DFT results

compound & symmetry & theory & result \\
\hline
TbSn3Bi5 & P3m1 & r2SCAN+rVV10 & unit-cell volume (Z = 2) 621.5 Å³ \\
Mo5W & P4/mmm & DFT-PBEsol & conventional cell volume 92.32 Å³; number of formula units Z 1 \\
Li2PdO2 & C2/m, no. 12 & MACE-MPA-0 (machine-learned potential) & volume of the unit cell (Z = 4) 215.1 Å³ \\
PbCdSTe & Cm, no. 8 & vdW-DF3-opt2 & cell volume V 432.2 Å³; number of atoms in the cell 16; volume per atom 27.01 Å³ \\